Simulation summary

r2SCAN run on TlPb4Se5 in I4/m finished: average volume per atom = 29 Å³/atom
r2SCAN+rVV10 run on C14H28N4O18S2V2 in P-1 finished: average QTAIM charge of N = -1.13 e, average QTAIM charge of H = 0.21 e, average QTAIM charge of V = 2.11 e, average QTAIM charge of C = 0.65 e, average QTAIM charge of O = -1.26 e, average QTAIM charge of S = 4.06 e
HSE06 run on Pr4O4(PO4)Cl in Pmn21 finished: ion-clamped dielectric constant = 3.49, n = 1.87, birefringence = 0.085, sub-bandgap reflectance = 0.091, high-frequency polarizability α∞ = 24.4 Å³ per formula unit
SOGGA run on Cs2RbPF6 in Fm-3m finished: directionally averaged hole effective mass (harmonic mean) = 1.565 m₀, Hill-averaged shear modulus GH = 12.00 GPa, VRH-averaged elastic modulus E = 32.27 GPa, elastic constant C11 = 67.21 GPa, elastic constant C12 = 18.25 GPa
r2SCAN+rVV10 run on sulvanite-type copper vanadium telluride, evaluated at temperature T = 300 K finished: frequency at which the normalised accumulated lattice thermal conductivity reaches 50% = 34 cm⁻¹, frequency at which the normalised accumulated lattice thermal conductivity reaches 90% = 67 cm⁻¹
OFR2 run on InAlPSb in P21/m finished: ΔEf = -0.1 eV atom⁻¹
HSE06 run on KTlSr2Br6 in R3 finished: frequency of the lowest Γ-point optical mode (negative values denote imaginary frequencies) = 36.47 cm⁻¹
HSE06 run on Tl3VSe4 in I-43m, (100) slab, 2 Se termination above Tl3V, from the bulk band edges finished: surface ionization potential = 6.4 eV
r2SCAN run on Cs2TcF6 in P-3m1 finished: ΔEf = -2.9 eV atom⁻¹
HSE06 run on Na2LaIrH8 in P-3m1 finished: calculated Eg (direct) = 2.98 eV, calculated Eg^SOC = 2.91 eV, calculated minimum vertical band gap in the presence of SOC = 2.94 eV
HSE06 run on K3Pb2Cl8 in P-1 finished: ion-clamped dielectric constant = 2.65, n = 1.63, birefringence = 0.238, sub-bandgap reflectance = 0.057, high-frequency polarizability α∞ = 40.2 Å³ per formula unit
r2SCAN run on Ag3AlGa2O6 in C2/m, +2% [001] uniaxial strain finished: frequency of the lowest Γ-point optical mode (negative values denote imaginary frequencies) = 82.84 cm⁻¹, relative permittivity εr (electronic contribution, averaged over directions) = 5.493, directionally averaged long-wavelength refractive index = 2.344